DFT results

Formula & Space group & Method & Result \\
\hline
KSr2Si4O10F & P21/c & DFT (r2SCAN) & volume of the conventional unit cell (Z = 4) 1048 Å³ \\
AlAsRu$_{3}$Y & P-6m2, #187 & PET-OMat-S (machine-learned potential) & cell volume (6 atoms) 102.2 Å³ \\
Ag2TaSbO6 & P21/c & r2SCAN+rVV10 & unit cell volume (Z = 2) 237.4 Å³; volume per atom 11.87 Å³ \\
Al$_{5}$As$_{6}$Ga & P-4m2, #115 & DFT (r2SCAN) & unit-cell volume (Z = 1) 274.2 Å³; volume per atom 22.85 Å³ \\
Se$_{4}$WZr & Pmn2$_{1}$, #31 & DFT-LDA & volume of the conventional unit cell 257.0 Å³; number of formula units Z 2; volume per atom 21.42 Å³ \\
CTa & P-62m, #189 & hybrid DFT (HSE06) & volume of the conventional unit cell 72.09 Å³; number of formula units Z 3 \\
Mo$_{2}$TaW & Cmmm, #65 & DFT (r2SCAN) & unit cell volume (8 atoms) 129.8 Å³; volume per atom 16.22 Å³ \\
O$_{8}$Sn$_{3}$Ti & Immm, #71 & DFT (PBEsol) & cell volume (Z = 2) 281.5 Å³ \\